1. Li₃Ce₂PuS₆ (C2/m): DFT-r2SCAN magnetisation 0.31 T
2. Ti₂C(11-20) surface (P-3m1), 9.1 Å thin film: DFT-r2SCAN surface energy 2.78 J/m²
3. CaCuAlSi₂ (I-4m2): DFT-r2SCAN field gradient Vzz (Ca) 0.63 ×10²¹ V/m², field gradient's asymmetry (Ca) 0.00, quadrupole coupling size (Ca) 0.622 MHz, highest NQR line (Ca) 0.133 MHz, field gradient Vzz (Cu) -1.70 ×10²¹ V/m², field gradient's asymmetry (Cu) 0.00
4. Na₄Ce₃PaSe₈ (R-3m): r2SCAN+rVV10 sizes of spin moments (with spin-orbit coupling, Ce) 1.08 μB, sizes of spin moments (with spin-orbit coupling, Pa) 1.16 μB, net spin moment (with spin-orbit coupling) 4.87 μB per formula unit
5. scandium antimonide (100) [Fm-3m] on cadmium fluoride (110) [Fm-3m]: r2SCAN+rVV10 shortest distance across 1.96 Å, interface dipole 0.256 eV
6. RbOH (Cmc21), electrons: HSE06+SOC Seebeck coefficient at 900 K (doping 1e+18 per cm³) -521 μV/K, Seebeck coefficient at 900 K (doping 1e+19 per cm³) -325 μV/K, Seebeck coefficient at 900 K (doping 1e+20 per cm³) -145 μV/K
7. Mo4Te7Se (Cm), -3.6% biaxial strain in the (100) plane, other dimensions held: rev-vdW-DF2 (remark: doubtful) hole mass (harmonic mean over directions) 0.678 m_e
8. Ti6O (P-31m): phonons alone in r2SCAN, at 300 K mean free path of electrons at 300 K in r2SCAN, with any correction for spin-orbit coupling 3.0 nm, phonon-limited resistivity at 300 K in r2SCAN, with any correction for spin-orbit coupling 66.87 μΩ cm